Computed values

Q: What does a dielectric-dependent hybrid with spin–orbit coupling give for the β-Al0.25In0.5Ga1.25O3/β-Al1.25In0.5Ga0.25O3 heterojunction (substrate: β-Al0.25In0.5Ga1.25O3(010)) (remark: this method failed a lab check: barrier for holes)?
A: The hole barrier from the first layer into the second is 0.224 eV.

Task: estimate the rev-vdW-DF2 result for La2GaAl5 (space group Amm2) (remark: doubtful: it includes the strain energy of another functional's geometry).
Answer: formation energy -0.5 eV per atom

Task: estimate the HSE06 result for AlNaSe4Si (space group I-4).
Answer: volume 28 Å³ per atom

Q: What does r2SCAN+rVV10 with dielectric-dependent hybrid r2SCAN band edges give for BeTe(110) on cubic CdS(110) (remark: this method missed its lab check)?
A: The conduction offset (film less substrate) is 1.51 eV.

Task: estimate the r²SCAN result for GaAl14Ge (space group Amm2).
Answer: plasma frequency 9.16 eV, rms Fermi velocity 11.6 ×10⁵ m/s, resistivity times mean free path 7.29 ×10⁻¹⁶ Ω m², lowest plasma frequency 8.88 eV, highest plasma frequency 9.53 eV and resistivity times mean free path along best axis 7.13 ×10⁻¹⁶ Ω m²

Q: What does HSE06 give for the point defect Bi_Se in orthorhombic bismuth selenide (crystallographic site 4c, frac. coords. [0.22, 0.25, 0.3])?
A: The transition level above valence band (+3/+1) is 0.74 eV, the transition level below conduction band (+3/+1) is 0.78 eV, the transition level above valence band (+1/-1) is 0.96 eV and the transition level below conduction band (+1/-1) is 0.57 eV.

Q: What does r²SCAN give for intermetallic IrGa3 (space group Imm2)?
A: The absorption of a small sphere in water (400 to 700 nm) is 7.1 μm²/μm³ and the absorption of a small sphere in water (700 to 1350 nm) is 1.7 μm²/μm³.

Q: What does r2SCAN+rVV10 with HSE06 band edges give for the point defect V_S in Ge2P2S6 (space group Pc) (Wyck. 2a, frac. coords. 0.97 0.23 0.55) (remark: further charges may be stable)?
A: The unpaired electrons (charge +2) is 0.00, the unpaired electrons (charge +1) is 1, the unpaired electrons (charge 0) is 0.00, the unpaired electrons (charge -1) is 1 and the unpaired electrons (charge -2) is 0.00.

Q: What does HSE06 give for Cl5FSrZn2 (space group Cm)?
A: The computed band gap is 5.8 eV.

Q: What does HSE06 give for ordered Cs0.4Li0.6At (space group C2/m) (+3.6% biaxial strain parallel to (100), zero out-of-plane strain)?
A: The mean distance to the nearest neighbour is 3.123 Å, the shortest distance from At to its first shell of neighbours is 2.818 Å and the longest distance from At to its first shell of neighbours is 2.929 Å.

Q: What does MACE-MPA-0 (machine-learned potential) give for the iron nickel palladium telluride Fe2NiPdTe8 (space group C2/m)?
A: The shear modulus (Hill average) is 15.59 GPa, the Young's modulus (Hill average) is 41.04 GPa, the Poisson's ratio (Hill average) is 0.316, the longitudinal speed of sound in a polycrystal is 2.827 km/s, the transverse speed of sound in a polycrystal is 1.466 km/s and the elastic Debye temperature is 167.6 K.

Task: estimate the TASK result for intermetallic NiAgPd3Al (space group P-6m2) (remark: doubtful).
Answer: density of states within about 0.2 eV of the Fermi level 0.354 states/eV per atom

Task: estimate the r2SCAN with HSE06 band edges result for P on Si's site in CdSiP2 (space group I-42d).
Answer: zero phonon line (hole capture at charge 0) 1.80 eV, mean phonon energy (hole capture at charge 0) 34 meV and emission peak if radiative (hole capture at charge 0) 1.47 eV

Task: estimate the r²SCAN result for the titanium bismuth nitride Ti4Bi2N (space group I4/mmm).
Answer: log moment slope with log volume 0.82 and hydrostatic bulk modulus 91.3 GPa

Q: What does r2SCAN+rVV10 with HSE06 band edges give for MoSi2N4 on WSTe?
A: The electron barrier from the lower sheet into the upper is -0.678 eV.

Task: estimate the r²SCAN result for the (100) surface of La2O2(CO3) (space group Cmcm).
Answer: surface energy 0.6 J/m²